Calculated properties

With LDA (VWN), we obtain for B$_6$Ta$_2$W (R$\bar{3}$m) (remark: doubtful: it includes the strain energy of another functional's geometry) an excess enthalpy over a mechanical mixture of P6/mmm TaB$_2$ and P6/mmm WB$_2$ of 3.577 meV per atom.